Crystal & Symmetry & Case & Method & Remark & Result \\
\hline
ZnRh4Hf2Mg & R-3m & - & r²SCAN & - & interband contribution to ε_2 at 3 eV 12; interband contribution to ε_2 at 5 eV 13 \\
Ga3Nb & I4/mmm & CB electrons & r2SCAN + spin-orbit coupling & The undoped crystal's own electrons and holes change the coefficient by 10 μV/K or more up to 10²¹ per cm³ at 300 K, up to 10²¹ at 600 K and up to 10²¹ at 900 K, and the second set's often at heavier doping and lower temperature too. Those values, of which some even have their sign reversed, hang on the overlap, and on giving electrons and holes the same relaxation time. HSE06 gives these bands no gap & Seebeck coefficient α for a doping density of 1e+18/cm³ at 900 K 7 μV K⁻¹; Seebeck coefficient α for a doping density of 1e+19/cm³ at 900 K 6 μV K⁻¹; Seebeck coefficient α for a doping density of 1e+20/cm³ at 900 K 4 μV K⁻¹; Seebeck coefficient α for a doping density of 1e+21/cm³ at 900 K -18 μV K⁻¹ \\
SrAl2S4 (strontium thioaluminate) & I422 & at the lattice parameters of BaAl2S4 & PBEsol & - & lowest ω_opt(Γ) (< 0 if imaginary) 55.38 cm-1 \\
C17H11NO & Pc & - & r2SCAN+rVV10 & - & effective mass of electrons along the crystallographic b axis 3.5 m₀; m_e* along a 13 m₀; electron mass parallel to the c-axis 48 m₀ \\
Ti2IrPd & P4/mmm & - & r²SCAN & - & g(E_F) 0.86 per eV per atom \\
RhHfCa & P4/nmm & - & r²SCAN & - & DOS at the Fermi level (SOC included) 0.99 per eV per atom; cohesive energy E_c including the spin-orbit interaction 5.00 eV atom⁻¹ \\
YRbO2 & R-3m & yttrium-site zirconium & r2SCAN with HSE06 band edges & further charges may be stable & ZPL position for hole capture by a center of charge 0 4.60 eV; relaxation energy for hole capture in charge state 0 0.97 eV; mean phonon energy ħω for hole capture at q = 0 59 meV; lower bound on the HR factor for hole capture at charge 0 16.3; classical activation energy for non-radiative capture of a hole by the defect with charge 0 3.41 eV; E_em (radiative h⁺ capture, initial charge 0) 3.63 eV \\
Sm(NH2SO3)3·H2O & P-1 & - & r2SCAN+rVV10 & - & mean atomic volume 10 Å³ per atom \\
SnNi6Mn & P-6m2 & - & r²SCAN & - & L* (CIELAB colour) 83; CIELAB a* 2; b* (CIELAB color) 6; CIELAB chroma C* 7 \\
AgZnPO4 (silver zinc phosphate) & P21 & oxygen vacancy, Wyckoff position 2a (0.23, 0.17, 0.68) & HSE06 & further charges may be stable & transition level ε(+2/0) measured from the VBM 1.47 eV; transition level ε(+2/0) measured down from the CBM 2.42 eV \\
InHf2Ge & P4/mmm & - & PBEsol & - & calculated energy gap 0.0 eV \\
Hf2FeIr & P4/mmm & - & r²SCAN & - & Hf-site μ_spin magnitude (incl. SOC) 0.19 μB; Fe-site μ_spin magnitude (incl. SOC) 1.57 μB; Ir-site μ_spin magnitude (incl. SOC) 0.18 μB; net spin moment with SOC 0.93 μB per formula unit \\
orthorhombic Ag2SO4 & Fddd & (111) surface, ending in Ag over O & r²SCAN & - & change in distance of the outermost Ag atoms from the slab midplane on relaxation -0.36 Å \\
In2PtPdTi2 & P-6m2 & - & r²SCAN & - & elastic constant C11 240 GPa; elastic constant C12 148 GPa; elastic constant C13 75.6 GPa; elastic constant C33 201 GPa; elastic constant C44 31.7 GPa \\
Pb3Ca & Pm-3m & - & PBEsol + spin-orbit coupling & - & plasma frequency 3.5 eV; v_F,rms 0.70 ×10⁶ m/s; N_↑(E_F) + N_↓(E_F) 0.27 per eV per atom; electron–phonon coupling constant λ 0.42; electron-phonon coupling parameter for transport 0.43; phonon energy at which the cumulative transport electron-phonon coupling reaches half its total 6.8 meV \\
SnCuCsSe3 & C2/c & - & r2SCAN+rVV10 & - & weighted surface energy γ̄ (Wulff shape) 0.31 J m-2; percentage area of the main crystallographic form in the equilibrium habit 37 %; particle flatness (Wulff model) 1.66; elongation ratio of the Wulff shape 1.01; Wulff shape sphericity Ψ 0.87; energy of formation for a particle 5 nanometres in size -0.655 eV atom⁻¹ \\
AgBa2AsO6 & I4/m & - & PBEsol & - & mean atomic volume 13 Å³ per atom \\
LaPb2RbBr8 & P2/m & - & r2SCAN shifted to the HSE06 gap + spin-orbit coupling & - & n (λ = 589 nm, E at 35° to c) 2.03; index of refraction at 589 nm along a principal axis tilted 36° from a 2.10; refractive index at 589 nm for light polarized along b 2.11 \\
GaRu3Sc3Ge2 & P-62m & - & r²SCAN & metallic, and in good metals electrons carry most of the heat & ratio of bulk to shear moduli (K/G) 1.85; longitudinal wave velocity 6.03 km/s; shear-wave speed c_s 3.38 km/s; Debye velocity 3.76 km/s; θ_Debye 444 K; amorphous limit of the lattice thermal conductivity 1.1 W/(m·K) \\
Au2HfMg & Fm-3m & - & r²SCAN & - & bulk elastic modulus 136 GPa \\
LaSnOS2 & P4/nmm & - & r²SCAN & - & elastic shear modulus 29.5 GPa; E 76.1 GPa; Poisson ratio (ν) 0.29; volumetric mass density 5.20 g/cm3; bulk modulus under hydrostatic loading 57.2 GPa; universal anisotropy index A^U 1.1 \\
La3BiTe2 & Immm & - & r2SCAN+rVV10 & - & La 5d orbital occupancy per atom 2.1; La 4f orbital occupancy per atom 0.2; occupied La 4f band center relative to the Fermi level -1.94 eV; Bi 6s orbital occupancy per atom 1.5; occupied Bi 6s band center relative to the Fermi level -10.99 eV; Bi 6p orbital occupancy per atom 3.7 \\
C10H6B2N4F4 & C2/m & - & r2SCAN+rVV10 & - & V_zz(B) 0.172 ×10²¹ V/m²; quadrupole asymmetry parameter for boron 0.36; B quadrupolar coupling magnitude 0.169 MHz; highest NQR transition frequency for B 0.086 MHz; V_zz(N) 7.44 ×10²¹ V/m²; quadrupole asymmetry parameter for nitrogen 0.29 \\
MoTa2C2 & Immm & - & r²SCAN & - & volumetric mass density 12.95 g/cm3; energy relative to competing phases 77 meV per atom; cohesive energy of the solid 7.84 eV atom⁻¹; total DOS at the Fermi energy 0.33 per eV per atom \\